First-principles data

1. tetragonal intermetallic MgSc3Ru2 in P4/mmm: HSE06 calculated band gap 0.00 eV
2. triclinic BaGeO3 (barium germanate) in P-1: HSE06 calculated band gap 5.24 eV